Na2LiTaS4 in P-42m, No. 111 by r2SCAN+rVV10 -> calculated minimum direct band gap 3.63 eV, calculated fundamental gap including spin–orbit effects 3.46 eV
PbYCuS3 in Pnma, No. 62 by hybrid DFT (HSE06) -> calculated minimum direct band gap 2.53 eV
Ac3ScRh2O9 in P-3m1, No. 164 by hybrid DFT (HSE06) -> calculated minimum direct band gap 2.97 eV, calculated fundamental gap including spin–orbit effects 2.96 eV, calculated minimum direct band gap with spin-orbit coupling 2.96 eV
IrAsP in P21 by hybrid DFT (HSE06) -> calculated minimum direct band gap 1.90 eV, calculated fundamental gap including spin–orbit effects 1.19 eV, calculated minimum direct band gap with spin-orbit coupling 1.88 eV
Bi2FeGaO6 in P2_1/c, No. 14 by hybrid DFT (HSE06) -> calculated minimum direct band gap 3.03 eV, calculated fundamental gap including spin–orbit effects 2.81 eV
(CS2)(S12) in R-3m, No. 166 by r2SCAN+rVV10 -> calculated minimum direct band gap 2.73 eV
KNaCo2Br8 in P1 by r2SCAN+U+rVV10 -> calculated minimum direct band gap 1.06 eV
CuAmBr6 in C2/m by hybrid DFT (HSE06) -> calculated minimum direct band gap 0.79 eV